Calculated properties

Within HSE06 hybrid DFT, an Y vacancy defect in YPS4 (yttrium thiophosphate) (space group #142) (Wyck. 8a, frac. coords. 0 0.25 0.38) is found to have a (2+/+) CTL above the VBM of 0.07 eV, a (2+/+) CTL below the CBM of 3.13 eV, a (+/-) CTL above the VBM of 1.20 eV, a (+/-) CTL below the CBM of 2.01 eV, a (-/3-) CTL above the VBM of 1.58 eV and a (-/3-) CTL below the CBM of 1.63 eV.